Simulation summary

Within an optimally tuned hybrid (PBE-based, with a spin-orbit correction), chalcopyrite cadmium tin diphosphide (I-42d) is found to have a calculated excess of the least direct gap over the band gap, by the optimally tuned hybrid of 0.00 eV.

Within TASK, disodium hexafluorozirconate (P-62m) (remark: doubtful) is found to have a hole mass (harmonic mean over directions) of 5.307 m_e.